Calculated properties

[r2SCAN] Ca2Au4InGe3 (P-4m2): L* (CIELAB colour) = 73, redness (a*) = 7, b* value = -2, metric chroma C*ab = 7
[r2SCAN] SrAg2Au4 (I4/mmm): L* (CIELAB colour) = 87, redness (a*) = -5, b* value = 16, metric chroma C*ab = 17
[r2SCAN] La2Pd3GaSi4 (P-4m2): L* (CIELAB colour) = 76, redness (a*) = -3, b* value = 2, metric chroma C*ab = 3
[r2SCAN] Y2Zn2GeSi (Pmmn): L* (CIELAB colour) = 76, redness (a*) = -3, b* value = 8, metric chroma C*ab = 8
[r2SCAN] Ag2Zn3Al7 (P2/m): L* (CIELAB colour) = 93, redness (a*) = 0.00, b* value = 0.00, metric chroma C*ab = 0.00
[r2SCAN] Sc4AlC2Sb (P-6m2): L* (CIELAB colour) = 76, redness (a*) = 0.00, b* value = 10, metric chroma C*ab = 10
[r2SCAN] NiZnSi (P4/nmm): L* (CIELAB colour) = 75, redness (a*) = -2, b* value = 4, metric chroma C*ab = 4
[r2SCAN] Nb12RuAu3 (Pmmm): L* (CIELAB colour) = 85, redness (a*) = 0.00, b* value = 0.00, metric chroma C*ab = 0.00
[r2SCAN] ordered Hf0.25Ti0.75Fe (P4/mmm): L* (CIELAB colour) = 81, redness (a*) = 1, b* value = 0.00, metric chroma C*ab = 1
[r2SCAN+rVV10] ordered Sr4As0.5P2.5 (I-4): L* (CIELAB colour) = 52, redness (a*) = 1, b* value = -20, metric chroma C*ab = 20
[r2SCAN+rVV10] Hg2UCl5 (I4/mmm): L* (CIELAB colour) = 68, redness (a*) = -8, b* value = 21, metric chroma C*ab = 22
[r2SCAN] VCo9Al2 (P4/mmm): L* (CIELAB colour) = 82, redness (a*) = 3, b* value = 4, metric chroma C*ab = 5